Li2Mo(PO4)2 [Cc, no. 9] by r²SCAN+U shifted to the HSE06 gap => long-wavelength refractive index 1.74, high-frequency dielectric constant 3.01, 589 nm refractive index 1.80, birefringence Δn at long wavelengths 0.096, birefringence at 589 nm 0.127, energy at which direct absorption first reaches 1 per micrometre 1.97 eV
Rb2HfBr5F [I4mm, no. 107] by r²SCAN+rVV10 shifted to the HSE06 gap => long-wavelength refractive index 1.79, high-frequency dielectric constant 3.21, 589 nm refractive index 1.83, birefringence Δn at long wavelengths 0.060, birefringence at 589 nm 0.070, V_d 26
C12H12N2O5SZn [P-1] by r²SCAN+rVV10 shifted to the HSE06 gap => long-wavelength refractive index 1.83, high-frequency dielectric constant 3.35, 589 nm refractive index 1.90, birefringence Δn at long wavelengths 0.466, birefringence at 589 nm 0.552, V_d 16
P2Se7 [P-1, no. 2] by r²SCAN+rVV10 shifted to the HSE06 gap => long-wavelength refractive index 2.91, high-frequency dielectric constant 8.47, 589 nm refractive index 3.72, birefringence Δn at long wavelengths 0.701, birefringence at 589 nm 1.524, energy at which direct absorption first reaches 1 per micrometre 1.86 eV
C14H11NO2 [P-1, no. 2] by r²SCAN+rVV10 shifted to the HSE06 gap => long-wavelength refractive index 1.88, high-frequency dielectric constant 3.55, 589 nm refractive index 1.97, birefringence Δn at long wavelengths 0.577, birefringence at 589 nm 0.709, V_d 12
orthorhombic AgSCN [Pnnm] by r²SCAN shifted to the HSE06 gap => long-wavelength refractive index 1.98, high-frequency dielectric constant 3.92, 589 nm refractive index 2.05, birefringence Δn at long wavelengths 0.344, birefringence at 589 nm 0.380, V_d 20
AmI2 [P2_1/c, no. 14] by r²SCAN+rVV10 shifted to the HSE06 gap => long-wavelength refractive index 2.22, high-frequency dielectric constant 4.91, 589 nm refractive index 2.40, birefringence Δn at long wavelengths 0.047, birefringence at 589 nm 0.072, energy at which direct absorption first reaches 1 per micrometre 2.51 eV
CuCoHfS4 [Imma, no. 74] by r²SCAN shifted to the HSE06 gap => long-wavelength refractive index 3.53, high-frequency dielectric constant 12.4, 589 nm refractive index 3.77, birefringence Δn at long wavelengths 0.244, birefringence at 589 nm 0.605, energy at which direct absorption first reaches 1 per micrometre 1.19 eV
KYP4O12 [C2/c] by r²SCAN shifted to the HSE06 gap => long-wavelength refractive index 1.61, high-frequency dielectric constant 2.58, 589 nm refractive index 1.62, birefringence Δn at long wavelengths 0.027, birefringence at 589 nm 0.028, V_d 80
ZrTiS4 [C2/m] by r²SCAN+rVV10 shifted to the HSE06 gap => long-wavelength refractive index 3.23, high-frequency dielectric constant 10.4, 589 nm refractive index 4.05, birefringence Δn at long wavelengths 0.578, birefringence at 589 nm 0.584, energy at which direct absorption first reaches 1 per micrometre 1.48 eV
YPaN2Se [I4mm, no. 107] by r²SCAN shifted to the HSE06 gap => long-wavelength refractive index 2.86, high-frequency dielectric constant 8.15, 589 nm refractive index 3.14, birefringence Δn at long wavelengths 0.268, birefringence at 589 nm 0.354, energy at which direct absorption first reaches 1 per micrometre 2.68 eV
KLu(SeO4)2 [R-3] by r²SCAN shifted to the HSE06 gap => long-wavelength refractive index 1.69, high-frequency dielectric constant 2.84, 589 nm refractive index 1.70, birefringence Δn at long wavelengths 0.017, birefringence at 589 nm 0.018, V_d 55